Calculated properties

Al(OH)2I·2H2O (C2/c) / r2SCAN+rVV10 / energy above hull: 0.0 meV/atom / cohesive energy: 3.99 eV/atom / density: 2.63 g/cm³ / formation energy with spin-orbit coupling: -1.441 eV/atom